Calculated properties

Crystal & Symmetry & Theory & Result \\
\hline
Ag$_{2}$HgGeS$_{4}$ & Pc & r2SCAN & unit cell volume 370.7 Å³; number of formula units Z 2 \\
Y4Sn5Ge & C2/m & r2SCAN & cell volume V 530.6 Å³; number of formula units Z 2; volume per atom 26.53 Å³ \\
CaBiAlTiO$_{6}$ & Pc & r2SCANh & volume of the conventional unit cell (20 atoms) 218.0 Å³ \\
CsBrF$_{6}$ & R$\bar{3}$m & PET-OMat-S+D3(BJ) (machine-learned potential) & cell volume (hexagonal axes) 460.7 Å³; number of formula units Z 3; volume per atom 19.19 Å³ \\
Mg$_{3}$ZnNi$_{2}$In$_{3}$ & P$\bar{6}$2m & r2SCAN & unit cell volume 156.5 Å³; number of atoms in the cell 9 \\
ReNi$_{4}$ & I4/m & optB86b-vdW & volume of the unit cell 113.0 Å³; number of atoms in the cell 10; volume per atom 11.30 Å³ \\
KLi$_{3}$TiS$_{4}$ & P$\bar{4}$3m & HSEsol & unit-cell volume 222.3 Å³; number of formula units Z 1 \\
InGaTeSe & P2/m & PBE & cell volume V 318.5 Å³; number of formula units Z 3 \\
Cs$_{3}$FCl$_{2}$ & P$\bar{3}$m1 & BLYP & unit cell volume (6 atoms) 244.2 Å³; volume per atom 40.70 Å³ \\
brucite MgH2O2 & P-3m1 & PBEsol+D3(BJ) & conventional cell volume 38.01 Å³; number of atoms in the cell 5; volume per atom 7.601 Å³ \\
Si$_{2}$ON$_{2}$ & Ima2 & r2SCAN & unit cell volume 462.4 Å³; number of formula units Z 8 \\
CaGeAs & P21/m & r2SCAN+rVV10 & unit cell volume (Z = 4) 317.2 Å³ \\
LaRh3Si2 & P6/mmm & r2SCAN & volume of the conventional unit cell 99.58 Å³; number of atoms in the cell 6 \\
Fe$_{2}$Pd & I4/mmm & MACE-MPA-0 (machine-learned potential) & unit cell volume 80.61 Å³; number of formula units Z 2; volume per atom 13.44 Å³ \\
NaS & C2/m & r2SCAN & unit cell volume 166.8 Å³; number of atoms in the cell 8 \\
MgPd$_{6}$In$_{8}$ & R$\bar{3}$ & r2SCAN & cell volume (hexagonal axes, 45 atoms) 889.2 Å³ \\
SrSe & R3m & r2SCAN & unit-cell volume (hexagonal axes) 374.5 Å³; number of formula units Z 6; volume per atom 31.21 Å³ \\
ZrTiAg & I4mm & rev-vdW-DF2 & volume of the unit cell (6 atoms) 113.5 Å³ \\
Nb3Ru4Sn & R-3m & PBEsol & volume of the unit cell (hexagonal axes) 374.4 Å³; number of formula units Z 3 \\
Sc2AlN3 & P-3m1 & PET-OMat-S (machine-learned potential) & cell volume V (Z = 1) 63.01 Å³ \\
HfWO$_{5}$ & I4mm & PBEsol & conventional cell volume 268.5 Å³; number of formula units Z 2 \\
ZrNiAgSi$_{2}$ & I$\bar{4}$m2 & SevenNet-0 (machine-learned potential) & unit cell volume 158.2 Å³; number of atoms in the cell 10 \\
rhombohedral CdSnO$_{3}$ & - & MACE-MPA-0 (machine-learned potential) & unit cell volume (hexagonal axes, 30 atoms) 405.8 Å³; volume per atom 13.53 Å³ \\
TiO(C$_{2}$O$_{4}$) & Immm & r2SCAN+rVV10 & unit cell volume (16 atoms) 200.0 Å³; volume per atom 12.50 Å³ \\
Te$_{3}$Se$_{3}$ & R$\bar{3}$ & r2SCAN+rVV10 & cell volume (hexagonal axes, 36 atoms) 1111 Å³ \\
CaSiO$_{3}$ & R$\bar{3}$c & PBEsol & volume of the conventional unit cell (hexagonal axes, 30 atoms) 408.5 Å³ \\
BiCu3Ni4O12 & Im-3 & r2SCAN & unit cell volume 373.2 Å³; number of formula units Z 2 \\
CuCoInO$_{4}$ & P2$_{1}$/c & r2SCAN+U & unit cell volume 321.7 Å³; number of formula units Z 4; volume per atom 11.49 Å³ \\
Ru$_{2}$CuAl$_{3}$ & P4/mmm & HSE06 & volume of the unit cell (Z = 1) 79.19 Å³ \\
TiWN$_{2}$ & P4/mmm & PET-OMAD-S (machine-learned potential) & cell volume (Z = 1) 38.46 Å³ \\
CrBr$_{3}$ & R$\bar{3}$ & r2SCAN0 & volume of the unit cell (hexagonal axes, Z = 6) 676.8 Å³ \\
CsSnO6I & P312 & HSE06 & unit cell volume (9 atoms) 166.2 Å³ \\